crystal & symmetry & case & functional & remark & result \\
\hline
Ti6Ga2C & P4/mmm & - & LDA & - & volume 14.3 A^3/atom \\
austenitic Ni2FeGa (100) & - & FeGa termination above 2 Ni & r²SCAN & - & E_vac − E_F 4.06 eV \\
YHf2Sn & Cmcm & - & r²SCAN & - & DOS at the Fermi level 0.54 per eV per atom \\
CsKGa2Pb2 & P4mm & - & SCAN+rVV10 & - & volume 33.8 A^3/atom \\
VSnS2Se2 & P-3m1 & +1% equibiaxial strain in (0001) & r²SCAN+D3(BJ) & without LO-TO splitting & top zone-centre optical mode 366 cm⁻¹ \\
Sc2Au3In5 & Cmc2_1 & - & r²SCAN & - & mean Bader charge on scandium atoms 1.56 e; mean Bader charge on gold atoms -1.45 e; mean Bader charge on indium atoms 0.24 e \\
CoPdRhS4 & Imma & - & r²SCAN & - & imaginary dielectric function ε_2 (interband only) at 3 eV 12; imaginary dielectric function ε_2 (interband only) at 5 eV 4.6 \\
LiScU2O4Cl8 (001) & P-1 & - & HSE06, with the vacuum from r²SCAN+rVV10 & - & HSE06 electron affinity of the most stable surface 5.47 eV \\
barium bismuthate & R-3 & - & HSE06 & - & computed bandgap energy 0.00 eV \\
Nb2Ru & I4/mcm & - & MACE-MPA-0 (machine-learned potential) & - & frequency of the lowest Γ-point optical mode (negative values denote imaginary frequencies) 56.10 cm⁻¹ \\
Ag2MgAsS4 & I-4 & - & r²SCAN & - & logarithmic volume derivative of the magnetic moment 5.10; bulk modulus 55.5 GPa \\
Ti3O (11-22) & P-31c & - & r²SCAN & - & surface energy γ 1.96 J m-2 \\
Sc7InO12 & Pm & - & PBEsol & - & volume 10.4 A^3/atom \\
Cs2SiSb2 & Ibam & - & r²SCAN+rVV10 & - & E_f -0.46 eV/atom \\
NdMn2Si2 & I4/mmm & - & r²SCAN & - & shear modulus 69 GPa; Young modulus 165 GPa \\
CsSnSbSe3 & P2_1/m & - & r²SCAN+rVV10 & - & occupied Sb 5s band center relative to the valence band maximum -8.32 eV; Sb 5p electron count per atom (filled states) 2.4; Se 4p electron count per atom (filled states) 4.6; occupied Se 4p band center relative to the valence band maximum -2.66 eV \\
MgCd4ZnTe6 & P3m1 & - & r²SCAN & - & frequency of the lowest Γ-point optical mode (negative values denote imaginary frequencies) 19.46 cm⁻¹; average κ_L at 300 K 3.818 W m-1 K-1; lattice thermal conductivity perpendicular to the c axis at 300 K 4.175 W m-1 K-1; average lattice thermal conductivity of the isotopically pure crystal at 300 K 3.887 W m-1 K-1 \\
MnMoO3(SeO3)·H2O & P-1 & - & r²SCAN+U & - & electron band mass 6.00 m0 \\
Nb8Al & Fmmm & - & SevenNet-l3i5 (machine-learned potential) & - & G_H 18.79 GPa; polycrystalline Young's modulus (Hill) 54.38 GPa; Poisson's ratio ν_H in the Hill approximation 0.447; longitudinal wave velocity of the polycrystalline aggregate 5.011 km s⁻¹; transverse elastic wave velocity in the polycrystal 1.549 km s⁻¹; θ_D from the mean sound velocity 199.9 K \\
2H-MoS2 & P63/mmc & interstitial W & r²SCAN+rVV10 with HSE06 band edges & further charges may be stable & triple donor level (+3/+2) above E_v 0.34 eV; triple donor level (+3/+2) below E_c 1.14 eV; double donor level (+2/+1) above E_v 0.67 eV; double donor level (+2/+1) below E_c 0.81 eV; transition level (+1/-1) above E_v 1.05 eV; transition level (+1/-1) below E_c 0.43 eV \\
Mo3IrPtB3 & R3m & - & r²SCAN & - & ρ_calc 11.71 g/cm³; energy above the lowest-energy combination of other phases 303 meV/atom; E_coh 6.19 eV/atom; DOS at the Fermi level 0.65 per eV per atom \\
Ni4Nb2O9 & Pbcn & evaluated at temperature T = 600 K & r²SCAN+U & - & κ_L along a 2.9 W m-1 K-1; lattice thermal conductivity κ_l in the b direction 3.6 W m-1 K-1; κ_ph ∥ c 2.7 W m-1 K-1 \\
C9H4S4 & C2/c & - & r²SCAN+rVV10 & - & C 2p electron count per atom (filled states) 3.1; H 1s electron count per atom (filled states) 0.7; occupied H 1s band center relative to the valence band maximum -6.03 eV; S 3p electron count per atom (filled states) 4.0; occupied S 3p band center relative to the valence band maximum -3.71 eV \\
amorphous ZnO-In2O3 (molar ratio 87.6:12.4) & - & - & r²SCAN & a learned potential made the glass & low-frequency dielectric constant 12.612 \\
Tl2AgScCl6 & I4/m & - & r²SCAN+rVV10 & - & electron effective mass in the ab plane 2.4 m0; electron effective mass m_e* along the c direction 3.6 m0 \\
Sr2NiPtO6 & P2_1/c & - & r²SCAN+U & - & saturation magnetisation μ_0M_s 0.38 T; spin polarisation at the Fermi level -100 % \\
Ba2AuGa3Sn4 & P-4m2 & - & r²SCAN & - & density of states at the Fermi level with spin-orbit coupling 0.31 per eV per atom \\
hexagonal MgB2 (10-11)/hexagonal MgTe (10-10) & - & - & r²SCAN+rVV10 & - & d_min (film–substrate) 2.30 Å; interface dipole -0.906 eV \\
CoSn3Sb3 & P1 & - & r²SCAN+rVV10 & - & E_f 0.09 eV/atom \\
Y3GeN2 & P6_3/mmc & - & r²SCAN & - & imaginary dielectric function ε_2 (interband only) at 0.5 eV 25; imaginary dielectric function ε_2 (interband only) at 0.75 eV 21; imaginary dielectric function ε_2 (interband only) at 1 eV 23; imaginary dielectric function ε_2 (interband only) at 1.25 eV 21; imaginary dielectric function ε_2 (interband only) at 1.5 eV 20; imaginary dielectric function ε_2 (interband only) at 2 eV 11 \\
cesium europium bromide & Pnma & - & r²SCAN+rVV10 shifted to the HSE06 gap & - & n_a(589 nm) 1.74; index of refraction along b at a wavelength of 589 nm 1.74; refractive index n in the crystallographic c direction at λ = 589 nm 1.73 \\
lithium scandate & I4_1/amd & - & G0W0@r²SCAN & - & p-type Fermi surface complexity factor N_v*K* from G0W0 5.5; G0W0 hole effective mass along the lightest direction 1.41 m0; hole mass m_h at the G_0W_0 level (max. over directions) 2.68 m0; assured hole Fermi-surface complexity factor N_v*K* at the G₀W₀ level 1.6; assured hole density-of-states effective mass (G0W0) 2.85 m0 \\